Simulation summary

We ran PBEsol+SOC on C14H16Cu2N8S4 in P-1, No. 2 (remark: other calculations of this phase find no net moment) and found that its magnetic moment is 2.00 μB/formula unit.
We ran PBE+U on olivine-type GeMgMnO4 and found that its magnetic moment is 0.00 μB/formula unit.
We ran HSE06 on rubidium aluminate (RbAlO2) in Fd-3m, No. 227 and found that its magnetic moment is 0.00 μB/formula unit.
We ran r2SCAN on O3-NaScO2 in R-3m and found that its magnetic moment is 0.00 μB/formula unit.
When the Fe-Pd-Zn compound Fe2Pd9Zn in P4/mmm, No. 123 is calculated with r2SCAN, the magnetic moment is 9.22 μB/formula unit.
We ran r2SCAN on HNiSiY in P4/nmm, No. 129 and found that its magnetic moment is 0.00 μB/formula unit.
We ran r2SCAN on the V-Cr-Ir compound VCr4Ir5 in P4/mmm, No. 123 and found that its magnetic moment is 0.00 μB/formula unit.
We ran r2SCAN on the Y-Mg-Pd compound YMg5Pd in Cmcm, No. 63 and found that its magnetic moment is 0.00 μB/formula unit.
We ran mBEEF on Fe2BiSbO8 in Immm and found that its magnetic moment is 0.00 μB/formula unit.
When Cs6MgTl6Sn6 in R-3 is calculated with r2SCANh, the magnetic moment is 0.00 μB/formula unit.
When the Mn-Cu-Ga compound MnCuGa2 in P4/mmm, No. 123 is calculated with WC, the magnetic moment is 2.34 μB/formula unit.
When the praseodymium titanium nitride PrTiN2 in R-3m, No. 166 is calculated with r2SCAN (remark: 4f moments left out), the magnetic moment is 0.00 μB/formula unit.
When the lead tin niobium telluride Pb23Sn8NbTe32 in Cm, No. 8 is calculated with r2SCAN+rVV10 (remark: the magnetic order is undecided), the magnetic moment is 2.99 μB/formula unit.
When Ti4Cd3 in P6/mmm is calculated with PBEsol (remark: another spin order may be lower), the magnetic moment is 0.87 μB/formula unit.
We ran r2SCAN on the scandium nickel silicide Sc3Ni2Si in Cmcm, No. 63 and found that its magnetic moment is 0.00 μB/formula unit.
When N2Se10Sn5 in I-4, No. 82 is calculated with r2SCAN, the magnetic moment is 0.00 μB/formula unit.